Calculated properties

Zn3GeF8 (Cm) was studied in r2SCAN shifted to the HSE06 gap, where its refractive index at 589 nm (at 6° from c) equals 1.50, its refractive index at 589 nm (along b) equals 1.52 and its refractive index at 589 nm (nearly perpendicular to the bc plane) equals 1.53.
Rb2NpF6 (P-31m) was studied in r2SCAN shifted to the HSE06 gap, where its refractive index at 589 nm (across c) equals 1.43 and its refractive index at 589 nm (along c) equals 1.42.
Within r2SCAN+rVV10 shifted to the HSE06 gap, Ba2MgS2Cl2 (I4/mmm) is found to have a refractive index at 589 nm (across c) of 2.03 and a refractive index at 589 nm (along c) of 2.04.
Within r2SCAN shifted to the HSE06 gap, SrSbO2Cl (Cmcm) is found to have a refractive index at 589 nm (along a) of 2.02, a refractive index at 589 nm (along b) of 1.95 and a refractive index at 589 nm (along c) of 2.06.
Within r2SCAN shifted to the HSE06 gap, Ba3Ho4O9 (R32) is found to have a refractive index at 589 nm (across c) of 1.96 and a refractive index at 589 nm (along c) of 1.99.
Within r2SCAN shifted to the HSE06 gap, HoHP4O12 (P21/c) is found to have a refractive index at 589 nm (along b) of 1.58, a refractive index at 589 nm (at 38° from a) of 1.59 and a refractive index at 589 nm (at 27° from c) of 1.60.
C3H7N3O5 (C2/c) was studied in r2SCAN+rVV10 shifted to the HSE06 gap, where its refractive index at 589 nm (at 19° from a) equals 1.42, its refractive index at 589 nm (along b) equals 1.75 and its refractive index at 589 nm (at 43° from c) equals 1.75.
Within r2SCAN+rVV10 shifted to the HSE06 gap, Ag2NpI6 (R3) is found to have a refractive index at 589 nm (across c) of 2.26 and a refractive index at 589 nm (along c) of 2.41.
KTl2GaI4 (P2/m) was studied in r2SCAN+rVV10 shifted to the HSE06 gap, where its refractive index at 589 nm (at 9° from a) equals 2.45, its refractive index at 589 nm (along b) equals 2.46 and its refractive index at 589 nm (nearly perpendicular to the ab plane) equals 2.48.
Within r2SCAN+rVV10 shifted to the HSE06 gap, I-Cu2WS4 (I-42m) is found to have a refractive index at 589 nm (across c) of 3.04 and a refractive index at 589 nm (along c) of 2.68.
Within r2SCAN+rVV10 shifted to the HSE06 gap, CsTaVS5 (P-1) is found to have a refractive index at 589 nm (nearly perpendicular to the ac plane) of 2.48, a refractive index at 589 nm (at 20° from c) of 2.88 and a refractive index at 589 nm (at 22° from a) of 3.60.
AgPdZr2F11 (C2/m) was studied in r2SCAN shifted to the HSE06 gap, where its refractive index at 589 nm (along c) equals 1.54, its refractive index at 589 nm (along b) equals 1.58 and its refractive index at 589 nm (perpendicular to the bc plane) equals 1.62.